First-principles data

MoCrBa2O6 (Fm-3m, No. 225)
functional: r2SCAN meta-GGA
remark: metallic, and in good metals electrons carry most of the heat
Debye sound velocity: 4.29 km/s
max. P-wave velocity V_P over all directions: 6.86 km/s
lowest elastic wave velocity along any direction: 3.67 km/s
polycrystalline specific acoustic impedance ρv_L: 45.6 MRayl
Cahill–Watson–Pohl κ_L,min at T = 300 K: 1.21 W/(m·K)